Simulation summary

When monoclinic TaNbAu [P21/m, no. 11] is calculated with r2SCAN, the C11 is 290 GPa, the C12 is 132 GPa, the C13 is 152 GPa, the C22 is 300 GPa, the C23 is 146 GPa and the C33 is 309 GPa. We ran PBEsol on trigonal Fe2Zn [P-3m1, no. 164] and found that its current-weighted carrier mean free path ℓ (300 K) is 14 nm and its spin polarisation of the current towards the majority spin is 47 %. When a neutral Se vacancy in Ge4TeSe3 [R3m] (Se-rich) is calculated with r²SCAN+rVV10, the defect formation energy is 1.88 eV. When the Sn_Al defect in orthorhombic Al4SnO7 [Pmn21, no. 31] (Wyckoff position 4b at (0.24, 0.67, 0.01), most favourable chemical potential limit for the defect) is calculated with r²SCAN with HSE06 band edges, the ΔHf (EF = E_VBM + Eg/2) is 1.54 eV. When tetragonal AlB4N5 [I-4m2, no. 119] (-2% [110] uniaxial strain) is calculated with r2SCAN, the wavenumber of the lowest-lying optical phonon at the Brillouin zone centre (negative if imaginary) is 250.6 1/cm, the orientation-averaged phonon thermal conductivity at 300 K is 257.4 W m⁻¹ K⁻¹, the κL perpendicular to c at 300 K is 315.3 W m⁻¹ K⁻¹ and the orientation-averaged phonon thermal conductivity at 300 K for isotopically pure material is 301.9 W m⁻¹ K⁻¹. We ran rVV10 on rhombohedral Sb4SSe3Te2 [R3m, no. 160] and found that its wavenumber of the lowest-lying optical phonon at the Brillouin zone centre (negative if imaginary) is 14.66 1/cm. We ran r²SCAN+rVV10 on Ba5Bi3 [P63/mcm] and found that its rms vibrational amplitude of barium along a single axis at T = 298 K is 0.148 Å and its rms vibrational amplitude of bismuth along a single axis at T = 298 K is 0.122 Å. When Pd8SnSi2 [C2/m] is calculated with r2SCAN, the CIELAB lightness L* is 79, the redness (a*) is -1, the b* (CIELAB color) is 4 and the chroma C* is 4.